[r2SCAN] CuOsO3 [R-3]: magnetic moment = 0.00 μB per formula unit